Calculated properties

Mg9InSn2 (P4/mmm) by SevenNet-0 (machine-learned potential) → lowest optical phonon at the zone centre (negative if imaginary) 39.68 cm⁻¹
VNb4N5 (P63/mmc) by r²SCAN → volume 10.6 Å³/atom
celestine (SrSO4), nitrogen atom occupying an oxygen lattice site (NO), position 8d, fractional coordinates 0.08, 0.02, 0.81, growth limit with the lowest E_form for this defect by r²SCAN with HSE06 band edges → formation energy with Fermi level in mid gap 2.30 eV
ZrCaSi2O7 (C2) by r²SCAN → vibrational free energy (50 K) 86 meV/atom, vibrational free energy (100 K) 85 meV/atom, vibrational free energy (200 K) 77 meV/atom, vibrational free energy (298 K) 64 meV/atom, vibrational free energy (600 K) -9 meV/atom, vibrational free energy (1000 K) -159 meV/atom
NpRh2Rb2S6 (C2/m), 237Np Mössbauer spectrum by r²SCAN → isomer shift against NpAl2 (Np) -6 mm/s
MgCaBaSb2 (Cmc21) by r²SCAN+rVV10 → hole mass (along c) 0.16 m_e, hole mass (along b) 0.76 m_e, hole mass (along a) 0.90 m_e
NbTi2Si (Cmcm) by r²SCAN → electrons per atom (filled shells, Ti 3d) 2.9, band centre from the Fermi level (filled shells, Ti 3d) -1.39 eV, electrons per atom (filled shells, Nb 4d) 4.4, band centre from the Fermi level (filled shells, Nb 4d) -1.68 eV, electrons per atom (filled shells, Si 3p) 3.1, band centre from the Fermi level (filled shells, Si 3p) -2.99 eV
InLaS3 (Pnma), holmium atom occupying a lanthanum lattice site (HoLa), in the growth limit that most favours this defect by r²SCAN with HSE06 band edges → formation energy with Fermi level at valence band top (charge +2) -0.49 eV, formation energy with Fermi level at valence band top (charge +1) 0.49 eV, formation energy with Fermi level at valence band top (charge 0) 0.78 eV
CoLi2Cl4 (P2/m) by HSE06 → calculated band gap 4.34 eV
Sc3Li3GeS8 (R-3m) by r²SCAN → mean Bader basin volume (Li) 3.7 Å³, mean Bader basin volume (Sc) 10.0 Å³, mean Bader basin volume (Ge) 10.9 Å³, mean Bader basin volume (S) 28.7 Å³
IrVTaTi (F-43m) by r²SCAN → states at the Fermi level per eV per atom of its element (Ti 3d) 0.59, states at the Fermi level per eV per atom of its element (Ta 5d) 0.39, states at the Fermi level per eV per atom of its element (V 3d) 0.93, states at the Fermi level per eV per atom of its element (Ir 5d) 0.15
NiTaSi (C2/m) by r²SCAN → electron-phonon coupling constant λ 0.364, electrons' mean free path at 300 K 5.903 nm
stannite-type CdCu2GeTe4 by r²SCAN+rVV10 → thermal expansion at 300 K (a) 9.9 ppm/K, thermal expansion at 300 K (b) 9.9 ppm/K, thermal expansion at 300 K (c) 7.9 ppm/K
1T-VS2 (P-3m1), -1.2% [11-20] uniaxial strain by r²SCAN+D3(BJ) → lowest optical phonon at the zone centre (negative if imaginary) 144.8 cm⁻¹
Ni3Sr4Sb (Pmm2) by PBEsol → density of states within about 0.2 eV of the Fermi level 0.638 states/eV per atom, shear modulus (Hill average) 18.81 GPa, Young's modulus (Hill average) 48.41 GPa, Poisson's ratio (Hill average) 0.287, longitudinal speed of sound in a polycrystal 3.544 km/s, transverse speed of sound in a polycrystal 1.938 km/s
TaCrCuO6 (P42nm) by r²SCAN+U shifted to the HSE06 gap → refractive index at 589 nm (across c) 3.24, refractive index at 589 nm (along c) 3.15
RuNbSi (P-6m2), +3% (10-10) biaxial strain by HSE06 → calculated band gap 0.00 eV; vs observed: unstrained RuNbSi (TiFeSi type, oI36, Ima2): band gap 0 eV (a metal, no gap)
Mo4Mg3Na2O16 (P1) by r²SCAN, without spin-orbit coupling, averaged at 300 K, over all directions (remark: or more) → mean hole mass 50.00 mₑ
C16H15NO4 (P-1) by r²SCAN+rVV10 → energy above hull 194 meV/atom, cohesive energy 5.09 eV/atom, density 1.49 g/cm³
BiBa2CsO5 (Immm) by r²SCAN → mean electron mass 0.83 m_e
RbCo(SO4)2 (C2/m) by HSE06 → sizes of the largest moments within atomic spheres (Co) 3.16 μB
a-Y0.5Zr0.5O1.5N0.17 gate dielectric on GaN by dielectric-dependent PBE0 (remark: a learned potential made the glass) → calculated insulator gap 4.931 eV
Tl2CuHgCl6 (C2/m) by r²SCAN+rVV10 → net moment 0.00 μB/atom
ZnIrCoZr (F-43m) by r²SCAN → mean Bader charge (Zr) 1.65 e, mean Bader charge (Co) -0.27 e, mean Bader charge (Ir) -1.62 e, mean Bader charge (Zn) 0.24 e
ZrHfSi (P-62m) by r²SCAN → mean Bader basin volume (Hf) 17.1 Å³, mean Bader basin volume (Zr) 16.6 Å³, mean Bader basin volume (Si) 24.2 Å³
RhIn5 (I4/mcm) by r²SCAN → permittivity at 633 nm (ε1) -3.4, permittivity at 633 nm (ε2) 37
VRh3S4 (P-43m) by r²SCAN → permittivity at 633 nm (ε1) -2.5, permittivity at 633 nm (ε2) 9.0
Zn2AuCaSi (I4mm) by r²SCAN → plasma frequency 5.79 eV, rms Fermi velocity 9.28 ×10⁵ m/s, resistivity times mean free path 14.0 ×10⁻¹⁶ Ω m², lowest plasma frequency 4.97 eV, highest plasma frequency 7.16 eV, resistivity times mean free path along best axis 10.4 ×10⁻¹⁶ Ω m²
ZnWO4 (P2/c), electrons by HSE06+SOC → Seebeck coefficient at 600 K (doping 1e+18 per cm³) -647 μV/K, Seebeck coefficient at 600 K (doping 1e+19 per cm³) -449 μV/K, Seebeck coefficient at 600 K (doping 1e+20 per cm³) -257 μV/K, Seebeck coefficient at 600 K (doping 1e+21 per cm³) -104 μV/K
Ba3Al2As4 (Pnma), at 600 K by r²SCAN+rVV10 → lattice thermal conductivity (a) 0.61 W/(m K), lattice thermal conductivity (b) 0.76 W/(m K), lattice thermal conductivity (c) 0.68 W/(m K)
mitrofanovite Pt3Te4 (R-3m), Zr substituting for Pt (next to 3 Pt and 3 Te), 1 in 12 by PET-MAD-S 1.6 (machine-learned potential) → substitution energy -1.20 eV
Ag3F (Pmm2) by r²SCAN → resistivity times mean free path along worst axis 83.9 ×10⁻¹⁶ Ω m²